triclinic C<sub>20</sub>H<sub>16</sub>N<sub>4</sub>O<sub>4</sub> (P-1, triclinic)
functional: HSE06
calculated least direct gap: 3.03 eV
calculated band gap with spin-orbit coupling: 2.97 eV